## SnSe5 (C2/m)
HSE06 with spin–orbit coupling results
electrical conductivity per relaxation time σ/τ of the undoped material at 600 K: 0.0051 ×10¹⁸ per Ω m s
electrical conductivity per relaxation time σ/τ of the undoped material at 900 K: 0.12 ×10¹⁸ per Ω m s

## CaAl2Si2 (P-3m1, trigonal)
HSE06 with spin–orbit coupling results
intrinsic a-axis conductivity normalised by the relaxation time τ at 300 K: 19 ×10¹⁸ per Ω m s
intrinsic a-axis conductivity normalised by the relaxation time τ at 600 K: 26 ×10¹⁸ per Ω m s
intrinsic a-axis conductivity normalised by the relaxation time τ at 900 K: 35 ×10¹⁸ per Ω m s
undoped electrical conductivity over relaxation time along the c axis at 300 K: 6.0 ×10¹⁸ per Ω m s
undoped electrical conductivity over relaxation time along the c axis at 600 K: 9.3 ×10¹⁸ per Ω m s
undoped electrical conductivity over relaxation time along the c axis at 900 K: 14 ×10¹⁸ per Ω m s

## Ta2NiRuSn2 (I-42d, tetragonal)
HSE06 with spin–orbit coupling results
intrinsic a-axis conductivity normalised by the relaxation time τ at 300 K: 6.2e-06 ×10¹⁸ per Ω m s
intrinsic a-axis conductivity normalised by the relaxation time τ at 600 K: 0.010 ×10¹⁸ per Ω m s
intrinsic a-axis conductivity normalised by the relaxation time τ at 900 K: 0.18 ×10¹⁸ per Ω m s
undoped electrical conductivity over relaxation time along the c axis at 300 K: 4.1e-06 ×10¹⁸ per Ω m s
undoped electrical conductivity over relaxation time along the c axis at 600 K: 0.0059 ×10¹⁸ per Ω m s
undoped electrical conductivity over relaxation time along the c axis at 900 K: 0.090 ×10¹⁸ per Ω m s

## SbAsS3 (Pnma, orthorhombic)
r2SCAN with spin–orbit coupling results
intrinsic a-axis conductivity normalised by the relaxation time τ at 900 K: 0.00078 ×10¹⁸ per Ω m s
relaxation-time-normalized electrical conductivity of the undoped crystal parallel to the b axis at 900 K: 0.0028 ×10¹⁸ per Ω m s
undoped electrical conductivity over relaxation time along the c axis at 900 K: 0.00062 ×10¹⁸ per Ω m s

## Na5GaGe2 (P2_1/m, monoclinic)
HSE06 with spin–orbit coupling results
electrical conductivity per relaxation time σ/τ of the undoped material at 300 K: 0.0013 ×10¹⁸ per Ω m s
electrical conductivity per relaxation time σ/τ of the undoped material at 600 K: 0.14 ×10¹⁸ per Ω m s
electrical conductivity per relaxation time σ/τ of the undoped material at 900 K: 0.83 ×10¹⁸ per Ω m s

## ordered SnTe0.25S0.75 (Pm, monoclinic)
HSE06 with spin–orbit coupling results
undoped electrical conductivity over relaxation time along the best-conducting direction at 600 K: 0.016 ×10¹⁸ per Ω m s
undoped electrical conductivity over relaxation time along the best-conducting direction at 900 K: 0.24 ×10¹⁸ per Ω m s
undoped electrical conductivity over relaxation time along the second principal axis at 600 K: 0.013 ×10¹⁸ per Ω m s
undoped electrical conductivity over relaxation time along the second principal axis at 900 K: 0.18 ×10¹⁸ per Ω m s
undoped electrical conductivity over relaxation time along the third principal axis at 600 K: 0.0037 ×10¹⁸ per Ω m s
undoped electrical conductivity over relaxation time along the third principal axis at 900 K: 0.062 ×10¹⁸ per Ω m s

## CuGaSeS (I212121)
HSE06 with spin–orbit coupling results
electrical conductivity per relaxation time σ/τ of the undoped material at 900 K: 0.00011 ×10¹⁸ per Ω m s

## La5AgS8 (I-4, tetragonal)
r2SCAN with spin–orbit coupling results
intrinsic a-axis conductivity normalised by the relaxation time τ at 900 K: 9.5e-05 ×10¹⁸ per Ω m s
undoped electrical conductivity over relaxation time along the c axis at 900 K: 2.3e-05 ×10¹⁸ per Ω m s

## CuGaTeSe (I2_12_12_1, orthorhombic)
HSE06 with spin–orbit coupling results
electrical conductivity per relaxation time σ/τ of the undoped material at 600 K: 6.8e-05 ×10¹⁸ per Ω m s
electrical conductivity per relaxation time σ/τ of the undoped material at 900 K: 0.0045 ×10¹⁸ per Ω m s

## arsenopyrite-type RuSbS
HSE06 with spin–orbit coupling results
electrical conductivity per relaxation time σ/τ of the undoped material at 900 K: 0.0012 ×10¹⁸ per Ω m s

## CaGa2As2 (P6_3/mmc, hexagonal)
HSE06 with spin–orbit coupling results
intrinsic a-axis conductivity normalised by the relaxation time τ at 300 K: 9.9e-05 ×10¹⁸ per Ω m s
intrinsic a-axis conductivity normalised by the relaxation time τ at 600 K: 0.026 ×10¹⁸ per Ω m s
intrinsic a-axis conductivity normalised by the relaxation time τ at 900 K: 0.23 ×10¹⁸ per Ω m s
undoped electrical conductivity over relaxation time along the c axis at 600 K: 0.074 ×10¹⁸ per Ω m s
undoped electrical conductivity over relaxation time along the c axis at 900 K: 0.58 ×10¹⁸ per Ω m s

## Cu2ZrTe3 (C2/m, monoclinic)
HSE06 with spin–orbit coupling results
undoped electrical conductivity over relaxation time along the best-conducting direction at 300 K: 0.10 ×10¹⁸ per Ω m s
undoped electrical conductivity over relaxation time along the best-conducting direction at 600 K: 1.6 ×10¹⁸ per Ω m s
undoped electrical conductivity over relaxation time along the best-conducting direction at 900 K: 4.8 ×10¹⁸ per Ω m s
undoped electrical conductivity over relaxation time along the second principal axis at 300 K: 0.022 ×10¹⁸ per Ω m s
undoped electrical conductivity over relaxation time along the second principal axis at 600 K: 0.35 ×10¹⁸ per Ω m s
undoped electrical conductivity over relaxation time along the second principal axis at 900 K: 1.1 ×10¹⁸ per Ω m s